Calculated properties

Task: estimate the r²SCAN+U result for Cl6TlVW [P3m1].
Answer: unit cell volume (Z = 1) 259.1 Å³ and volume per atom 28.79 Å³

Task: estimate the r2SCAN result for AsCuTe [Pbcn].
Answer: unit cell volume 1782 Å³, number of atoms in the cell 72 and volume per atom 24.74 Å³

Task: estimate the r2SCAN result for Cu5Pd6Pt [Cmmm].
Answer: unit cell volume (24 atoms) 326.6 Å³

Task: estimate the PW91 result for TaN [P63mc].
Answer: unit cell volume 52.79 Å³ and number of atoms in the cell 4

Task: estimate the PBE+D3(BJ)-ATM result for ordered Na0.5Li0.5O [P3m1].
Answer: unit cell volume 82.81 Å³ and number of atoms in the cell 8

Task: estimate the optB88-vdW result for La3RuSb [Pm-3m].
Answer: unit cell volume (5 atoms) 160.7 Å³

Q: What does r²SCAN+D3(BJ) give for Sb4Te3 [R-3m]?
A: The unit cell volume (hexagonal axes) is 1348 Å³, the number of formula units Z is 6 and the volume per atom is 32.09 Å³.

Q: What does r2SCAN give for Ba2BiCu2S5 [C2/m]?
A: The unit cell volume is 473.5 Å³, the number of formula units Z is 2 and the volume per atom is 23.67 Å³.

Q: What does revPBE give for InN6Si2YZn2 [P1]?
A: The unit cell volume (Z = 1) is 152.0 Å³ and the volume per atom is 12.67 Å³.

Q: What does LAK give for olivine-type lithium nickel phosphate?
A: The unit cell volume (28 atoms) is 279.4 Å³.

Q: What does PBEsol give for La3AuN [Cmcm]?
A: The unit cell volume (Z = 4) is 490.0 Å³.

Q: What does MACE-MPA-0 (machine-learned potential) give for AgAuCl6Cs2 [I4/mmm]?
A: The unit cell volume is 633.4 Å³, the number of formula units Z is 2 and the volume per atom is 31.67 Å³.

Task: estimate the rVV10 result for oxygen (O) [Cmme].
Answer: unit cell volume 95.55 Å³ and number of atoms in the cell 8

Task: estimate the LDA result for Al6Hf2Ru3Ti [Imm2].
Answer: unit cell volume 353.4 Å³ and number of formula units Z 2

Task: estimate the PBEsol result for ordered HgS0.4Se0.6 [Imm2].
Answer: unit cell volume (20 atoms) 547.7 Å³

Q: What does r²SCAN+rVV10 give for Ca3Te2Se [P-3m1]?
A: The unit cell volume is 178.9 Å³ and the number of formula units Z is 1.

Task: estimate the r²SCAN+D3(BJ) result for platinum ditelluride (PtTe2) [P63mc].
Answer: unit cell volume (Z = 2) 157.3 Å³

Task: estimate the SOGGA11-X result for CaS2 [C2/c].
Answer: unit cell volume (12 atoms) 274.7 Å³

Q: What does PBE give for matlockite ClFPb?
A: The unit cell volume (6 atoms) is 128.5 Å³ and the volume per atom is 21.41 Å³.

Q: What does r2SCAN give for AlMoNi6 [P4/mmm]?
A: The unit cell volume (Z = 1) is 90.16 Å³ and the volume per atom is 11.27 Å³.

Q: What does HSE06+D3 give for GaSbTeZn [R3m]?
A: The unit cell volume (hexagonal axes, 12 atoms) is 331.6 Å³.

Task: estimate the PET-OMat-S (machine-learned potential) result for NbW [Pm-3m].
Answer: unit cell volume 34.24 Å³ and number of atoms in the cell 2

Task: estimate the PBE+D3(BJ) result for Cl8NbTa [C2].
Answer: unit cell volume 482.6 Å³ and number of formula units Z 2

Q: What does SG4 give for Cl4Cu4I2NaRb [Pm]?
A: The unit cell volume is 303.1 Å³ and the number of formula units Z is 1.